First-principles data

Task: estimate the r2SCAN+D3(BJ)+SOC result for a (100)-oriented Nb2Ir2In surface (No. 127) (11.5 Å thick film).
Answer: density of states within about 0.2 eV of the Fermi energy 0.718 states/eV per atom

Task: estimate the rev-vdW-DF2 result for a (110)-oriented MgRuIn2 surface (No. 63) (9.7 Å thick film).
Answer: density of states within about 0.2 eV of the Fermi energy 0.694 states/eV per atom

Q: What does LDA+SOC give for TaAl2 (No. 191) (in the unit cell of ZrAl2)?
A: The density of states within about 0.2 eV of the Fermi energy is 0.950 states/eV per atom.

Task: estimate the PBEsol result for Pd2CuZn (No. 99).
Answer: density of states within about 0.2 eV of the Fermi energy 0.361 states/eV per atom, mean carrier speed at the Fermi energy 6.879 10⁵ m/s, polarization-averaged intraband plasma energy 6.223 eV, intraband plasma frequency ωp (E ∥ ab) 6.295 eV, c-axis Drude plasma frequency 6.075 eV and direction-averaged ρλ 9.875 10⁻¹⁶ Ω m²